First-principles data

* ZnY6Si2 in Immm: r²SCAN unscreened Drude plasma energy 1.36 eV, smallest principal Drude plasma energy ħω_p 1.19 eV, first (lowest) plasmon energy 13.38 eV, solar absorptivity of the opaque material 48 %, daylight transmission at 10 nm thickness 28 %, hyperbolic bandwidth 0.00 eV
* La3Rh4Ga4 in C2/m: r²SCAN unscreened Drude plasma energy 2.98 eV, smallest principal Drude plasma energy ħω_p 2.91 eV, first (lowest) plasmon energy 12.64 eV, plasmonic quality factor −ε1/ε2 at 633 nm 0.15, solar absorptivity of the opaque material 41 %, daylight transmission at 10 nm thickness 29 %
* NdB4 in P4/mbm: r²SCAN unscreened Drude plasma energy 3.00 eV, smallest principal Drude plasma energy ħω_p 2.66 eV, first (lowest) plasmon energy 17.62 eV, solar absorptivity of the opaque material 51 %, daylight transmission at 10 nm thickness 50 %, hyperbolic bandwidth 0.00 eV
* Au3CuBa2As4 in P-4m2: r²SCAN unscreened Drude plasma energy 3.89 eV, smallest principal Drude plasma energy ħω_p 2.14 eV, first (lowest) plasmon energy 12.08 eV, solar absorptivity of the opaque material 51 %, daylight transmission at 10 nm thickness 36 %, hyperbolic bandwidth 0.00 eV
* AgLa2Si3 in Fmmm: r²SCAN unscreened Drude plasma energy 2.35 eV, smallest principal Drude plasma energy ħω_p 2.21 eV, first (lowest) plasmon energy 13.50 eV, solar absorptivity of the opaque material 51 %, daylight transmission at 10 nm thickness 28 %, hyperbolic bandwidth 0.00 eV
* Zn4Ag2Pd in P2/m: r²SCAN unscreened Drude plasma energy 7.36 eV, smallest principal Drude plasma energy ħω_p 6.91 eV, first (lowest) plasmon energy 10.13 eV, plasmonic quality factor −ε1/ε2 at 633 nm 1.5, solar absorptivity of the opaque material 21 %, daylight transmission at 10 nm thickness 31 %
* Sn2CuPdLa in P2_1/m: r²SCAN unscreened Drude plasma energy 4.87 eV, smallest principal Drude plasma energy ħω_p 3.90 eV, first (lowest) plasmon energy 12.73 eV, plasmonic quality factor −ε1/ε2 at 633 nm 0.16, solar absorptivity of the opaque material 43 %, daylight transmission at 10 nm thickness 34 %
* Zr2ScYN4 in Imma: r²SCAN unscreened Drude plasma energy 5.82 eV, smallest principal Drude plasma energy ħω_p 5.57 eV, first (lowest) plasmon energy 2.37 eV, width Δ(ħω) of the transparency band above the plasmon 0.43 eV, plasmonic quality factor −ε1/ε2 at 633 nm 4.2, solar absorptivity of the opaque material 31 %
* Y3MgPd8 in R3m: r²SCAN unscreened Drude plasma energy 3.24 eV, first (lowest) plasmon energy 9.02 eV, plasmonic quality factor −ε1/ε2 at 633 nm 0.03, solar absorptivity of the opaque material 39 %, daylight transmission at 10 nm thickness 21 %, hyperbolic bandwidth 0.00 eV
* AlCuYb in P-62m: r²SCAN unscreened Drude plasma energy 3.63 eV, smallest principal Drude plasma energy ħω_p 3.30 eV, first (lowest) plasmon energy 14.16 eV, plasmonic quality factor −ε1/ε2 at 633 nm 0.42, solar absorptivity of the opaque material 36 %, daylight transmission at 10 nm thickness 31 %
* SnAg6Mg2 in C2/m: r²SCAN unscreened Drude plasma energy 6.41 eV, smallest principal Drude plasma energy ħω_p 6.04 eV, first (lowest) plasmon energy 8.76 eV, plasmonic quality factor −ε1/ε2 at 633 nm 0.78, solar absorptivity of the opaque material 25 %, daylight transmission at 10 nm thickness 23 %
* SrMg2Pd2 in I4/mmm: r²SCAN unscreened Drude plasma energy 4.78 eV, smallest principal Drude plasma energy ħω_p 4.50 eV, first (lowest) plasmon energy 6.86 eV, plasmonic quality factor −ε1/ε2 at 633 nm 1.4, solar absorptivity of the opaque material 28 %, daylight transmission at 10 nm thickness 47 %